Simulation summary

crystal; space group; method; result
TlBiF6; P-31c; r2SCAN shifted to the HSE06 gap; "long-wavelength refractive index 1.68; electronic part of the relative permittivity (εel) 2.83; refractive index at a wavelength of 589 nm 1.72; static electronic birefringence 0.045; birefringence value (Δn) at λ = 589 nm 0.052; reciprocal dispersive power 22"
half-Heusler TaFeSb; F-43m; MS1; V/N 17.0 Å³ per atom